r2SCAN+SOC gives holes in LuTa3O9 (P21/m, monoclinic) a maximum power factor per unit relaxation time (PF/τ) at 600 K of 30 ×10¹⁰ W/(m K² s) and a maximum power factor per unit relaxation time (PF/τ) at 900 K of 29 ×10¹⁰ W/(m K² s).
SevenNet-0 (machine-learned potential) gives BaSr3Mg2Si4O14 (Cm, monoclinic) a volume per atom of 14.6 A^3/atom.